Calculated properties

According to r2SCAN+rVV10, cubic silicon tetrafluoride (I-43m) has an electron effective mass of 0.64 m_e.